r2SCAN meta-GGA predicts that InAg₂Te₃ [Cc, No. 9] has a volume of 32.9 Å³/atom.
r²SCAN+rVV10 gives La₂NaKBr₈ [P2/m, No. 10] a volume of 36.3 Å³/atom.